We ran r2SCAN on Mg2Rh4H11 [I4/mmm] and found that its density is 5.16 g/cm³, its cohesive energy is 3.13 eV/atom and its states at Fermi level is 0.23 per eV per atom.
We ran r2SCAN on α-BBO (BBO) and found that its density is 3.72 g/cm³ and its cohesive energy is 6.58 eV/atom. When BaB2O4 (R3c) is measured, the density is 3.74 g/cm³.
We ran r2SCAN on CsRu2B2 [I4/mmm] and found that its density is 5.72 g/cm³, its cohesive energy is 5.17 eV/atom and its states at Fermi level is 0.366 per eV per atom.
We ran r2SCAN on Zr4C3Se [R-3m] and found that its density is 6.70 g/cm³, its energy above competing phases is 42 meV/atom, its cohesive energy is 7.17 eV/atom and its states at Fermi level is 0.21 per eV per atom.
We ran r2SCAN on thallium palladium fluoride (TlPdF6) [P42/m] and found that its density is 7.41 g/cm³ and its cohesive energy is 3.10 eV/atom.
When scandium osmium boride (ScOs2B3) [Cmcm] is calculated with r2SCAN, the density is 11.86 g/cm³, the cohesive energy is 7.04 eV/atom and the states at Fermi level is 0.18 per eV per atom.
When Ca2Sn3Te5 [R-3m] is calculated with r2SCAN+rVV10, the density is 5.56 g/cm³, the energy above competing phases is 25 meV/atom and the cohesive energy is 3.65 eV/atom.
We ran r2SCAN+rVV10 on cesium mercury scandium chloride (CsHg2ScCl6) [Cm] and found that its density is 4.82 g/cm³ and its cohesive energy is 3.22 eV/atom.
When the Cr-Fe-Ni-Pt compound Cr2Fe3NiPt2 [Pm] is calculated with r2SCAN, the density is 11.51 g/cm³, the energy above competing phases is 98 meV/atom, the cohesive energy is 4.80 eV/atom and the states at Fermi level is 0.80 per eV per atom.
When the Sr-Y-Pd compound SrY3Pd4 [Im-3m] is calculated with PBEsol, the density is 7.56 g/cm³ and the states at Fermi level is 0.55 per eV per atom.
We ran r2SCAN+U on Sr3MnTc2O8 [Pmc21] and found that its density is 5.68 g/cm³ and its energy above competing phases is 23 meV/atom.
When LaAl3S6 [R3] is calculated with r2SCAN, the density is 3.05 g/cm³, the energy above competing phases is 83 meV/atom and the cohesive energy is 4.75 eV/atom.